{"compound": "Rb2Sm2US6", "space_group": "C2/m", "method": "r2SCAN+rVV10", "sulfur 3p occupation number per atom": 4.7, "centre of gravity of the occupied S 3p states with respect to the top of the valence band [eV]": -2.63}
{"compound": "BaZnH4", "space_group": "I4_1/amd", "method": "r²SCAN", "barium 5p occupation number per atom": 6.0, "centre of gravity of the occupied Ba 5p states with respect to the top of the valence band [eV]": -12.26, "zinc 3d occupation number per atom": 10, "centre of gravity of the occupied Zn 3d states with respect to the top of the valence band [eV]": -5.73, "hydrogen 1s occupation number per atom": 1.6, "centre of gravity of the occupied H 1s states with respect to the top of the valence band [eV]": -2.36}
{"compound": "Ru2VGe", "space_group": "Fm-3m", "method": "r²SCAN", "germanium 4p occupation number per atom": 2.8, "barycentre of the filled part of the Ge 4p band referenced to the Fermi energy [eV]": -5.12}
{"compound": "CrNiGe", "space_group": "P-62m", "method": "r²SCAN", "chromium 3d occupation number per atom": 5.0, "barycentre of the filled part of the Cr 3d band referenced to the Fermi energy [eV]": -2.04, "nickel 3d occupation number per atom": 8.9, "barycentre of the filled part of the Ni 3d band referenced to the Fermi energy [eV]": -2.24, "germanium 4s occupation number per atom": 1.4, "barycentre of the filled part of the Ge 4s band referenced to the Fermi energy [eV]": -9.68}
{"compound": "BaIrIn3", "space_group": "I4mm", "method": "r²SCAN", "indium 5p occupation number per atom": 2.2, "barycentre of the filled part of the In 5p band referenced to the Fermi energy [eV]": -2.62}
{"compound": "KVS2", "space_group": "C2/c", "method": "r2SCAN+rVV10", "potassium 3p occupation number per atom": 6.0, "centre of gravity of the occupied K 3p states with respect to the top of the valence band [eV]": -14.63, "vanadium 3d occupation number per atom": 3.8, "centre of gravity of the occupied V 3d states with respect to the top of the valence band [eV]": -2.32, "sulfur 3p occupation number per atom": 4.8, "centre of gravity of the occupied S 3p states with respect to the top of the valence band [eV]": -3.57}
{"compound": "LaMg2Ga4", "space_group": "Immm", "method": "r²SCAN", "lanthanum 5d occupation number per atom": 2.2, "barycentre of the filled part of the La 5d band referenced to the Fermi energy [eV]": -2.14, "lanthanum 4f occupation number per atom": 0.1, "barycentre of the filled part of the La 4f band referenced to the Fermi energy [eV]": -1.48, "gallium 4s occupation number per atom": 1.1, "barycentre of the filled part of the Ga 4s band referenced to the Fermi energy [eV]": -6.47}
{"compound": "Y2RhSi2", "space_group": "C2/m", "method": "r²SCAN", "yttrium 4d occupation number per atom": 2.1, "barycentre of the filled part of the Y 4d band referenced to the Fermi energy [eV]": -2.30, "rhodium 4d occupation number per atom": 8.4, "barycentre of the filled part of the Rh 4d band referenced to the Fermi energy [eV]": -3.05, "silicon 3p occupation number per atom": 2.9, "barycentre of the filled part of the Si 3p band referenced to the Fermi energy [eV]": -3.00}
{"compound": "Ti6NiS2", "space_group": "P-62m", "method": "r²SCAN", "titanium 3d occupation number per atom": 3.1, "barycentre of the filled part of the Ti 3d band referenced to the Fermi energy [eV]": -1.70, "nickel 3d occupation number per atom": 8.7, "barycentre of the filled part of the Ni 3d band referenced to the Fermi energy [eV]": -3.05, "sulfur 3p occupation number per atom": 4.6, "barycentre of the filled part of the S 3p band referenced to the Fermi energy [eV]": -6.17}
{"compound": "Co3Rh5", "space_group": "Cmmm", "method": "r²SCAN", "cobalt 3d occupation number per atom": 7.6, "barycentre of the filled part of the Co 3d band referenced to the Fermi energy [eV]": -3.02, "rhodium 4d occupation number per atom": 8.3, "barycentre of the filled part of the Rh 4d band referenced to the Fermi energy [eV]": -2.99}
{"compound": "Tl6SnBr8", "space_group": "R-3", "method": "r2SCAN+rVV10", "thallium 6s occupation number per atom": 1.9, "centre of gravity of the occupied Tl 6s states with respect to the top of the valence band [eV]": -3.92, "thallium 6p occupation number per atom": 0.8, "tin 5s occupation number per atom": 1.9, "centre of gravity of the occupied Sn 5s states with respect to the top of the valence band [eV]": -4.86, "tin 5p occupation number per atom": 1.5}
{"compound": "TbNiSb2", "space_group": "P4/nmm", "method": "r²SCAN", "antimony 5p occupation number per atom": 3.5, "barycentre of the filled part of the Sb 5p band referenced to the Fermi energy [eV]": -3.36}
{"compound": "Mn3Sb2", "space_group": "R-3m", "method": "r²SCAN", "manganese 3d occupation number per atom": 5.7, "barycentre of the filled part of the Mn 3d band referenced to the Fermi energy [eV]": -3.12, "antimony 5s occupation number per atom": 1.7, "barycentre of the filled part of the Sb 5s band referenced to the Fermi energy [eV]": -9.99, "antimony 5p occupation number per atom": 3.8, "barycentre of the filled part of the Sb 5p band referenced to the Fermi energy [eV]": -3.67}
{"compound": "MnVF5·2H2O", "space_group": "Imma", "method": "r2SCAN+U", "hydrogen 1s occupation number per atom": 0.3, "centre of gravity of the occupied H 1s states with respect to the top of the valence band [eV]": -8.36, "fluorine 2p occupation number per atom": 5.7, "centre of gravity of the occupied F 2p states with respect to the top of the valence band [eV]": -4.94}
{"compound": "MnNbO4", "space_group": "Pm", "method": "r2SCAN+U", "manganese 3d occupation number per atom": 4.9, "centre of gravity of the occupied Mn 3d states with respect to the top of the valence band [eV]": -3.39, "niobium 4d occupation number per atom": 2.5, "centre of gravity of the occupied Nb 4d states with respect to the top of the valence band [eV]": -4.14, "oxygen 2p occupation number per atom": 4.9, "centre of gravity of the occupied O 2p states with respect to the top of the valence band [eV]": -2.96}
{"compound": "Ni5Ga3Si2", "space_group": "Cmcm", "method": "r²SCAN", "silicon 3p occupation number per atom": 2.9, "barycentre of the filled part of the Si 3p band referenced to the Fermi energy [eV]": -4.51}
{"compound": "Ba2CuAu6Ga", "space_group": "R-3m", "method": "r²SCAN", "barium 5p occupation number per atom": 6.0, "barycentre of the filled part of the Ba 5p band referenced to the Fermi energy [eV]": -14.26, "copper 3d occupation number per atom": 9.8, "barycentre of the filled part of the Cu 3d band referenced to the Fermi energy [eV]": -2.79, "gold 5d occupation number per atom": 9.8, "barycentre of the filled part of the Au 5d band referenced to the Fermi energy [eV]": -4.63}
{"compound": "Mg3Zn2As4", "space_group": "C2/m", "method": "r²SCAN", "zinc 3d occupation number per atom": 10, "barycentre of the filled part of the Zn 3d band referenced to the Fermi energy [eV]": -7.62, "arsenic 4s occupation number per atom": 1.8, "barycentre of the filled part of the As 4s band referenced to the Fermi energy [eV]": -11.15, "arsenic 4p occupation number per atom": 4.6, "barycentre of the filled part of the As 4p band referenced to the Fermi energy [eV]": -3.08}
{"compound": "La2Pt6Ge", "space_group": "C2/m", "method": "r²SCAN", "germanium 4s occupation number per atom": 1.3, "barycentre of the filled part of the Ge 4s band referenced to the Fermi energy [eV]": -9.88, "germanium 4p occupation number per atom": 2.7, "barycentre of the filled part of the Ge 4p band referenced to the Fermi energy [eV]": -4.45}
{"compound": "CaCu5Ga7", "space_group": "Imm2", "method": "r²SCAN", "copper 3d occupation number per atom": 9.7, "barycentre of the filled part of the Cu 3d band referenced to the Fermi energy [eV]": -3.71, "gallium 4s occupation number per atom": 1.2, "barycentre of the filled part of the Ga 4s band referenced to the Fermi energy [eV]": -6.63, "gallium 4p occupation number per atom": 2.4, "barycentre of the filled part of the Ga 4p band referenced to the Fermi energy [eV]": -4.08}
{"compound": "Ta3W3B4", "space_group": "Amm2", "method": "r²SCAN", "tantalum 5d occupation number per atom": 3.9, "barycentre of the filled part of the Ta 5d band referenced to the Fermi energy [eV]": -3.82, "tungsten 5d occupation number per atom": 4.9, "barycentre of the filled part of the W 5d band referenced to the Fermi energy [eV]": -3.61, "boron 2p occupation number per atom": 2.6, "barycentre of the filled part of the B 2p band referenced to the Fermi energy [eV]": -4.69}
{"compound": "Sr4Cu2Zn3", "space_group": "C2/m", "method": "r²SCAN", "copper 3d occupation number per atom": 9.9, "barycentre of the filled part of the Cu 3d band referenced to the Fermi energy [eV]": -3.10, "zinc 3d occupation number per atom": 10, "barycentre of the filled part of the Zn 3d band referenced to the Fermi energy [eV]": -7.27}
{"compound": "AgBi2NpO8", "space_group": "P-1", "method": "r²SCAN", "silver 4d occupation number per atom": 9.1, "centre of gravity of the occupied Ag 4d states with respect to the top of the valence band [eV]": -4.37, "bismuth 6s occupation number per atom": 1.7, "centre of gravity of the occupied Bi 6s states with respect to the top of the valence band [eV]": -8.21, "bismuth 6p occupation number per atom": 1.2, "centre of gravity of the occupied Bi 6p states with respect to the top of the valence band [eV]": -3.84}
{"compound": "NbVNi", "space_group": "Amm2", "method": "r²SCAN", "niobium 4d occupation number per atom": 4.3, "barycentre of the filled part of the Nb 4d band referenced to the Fermi energy [eV]": -2.07, "vanadium 3d occupation number per atom": 4.0, "barycentre of the filled part of the V 3d band referenced to the Fermi energy [eV]": -1.78, "nickel 3d occupation number per atom": 8.7, "barycentre of the filled part of the Ni 3d band referenced to the Fermi energy [eV]": -2.52}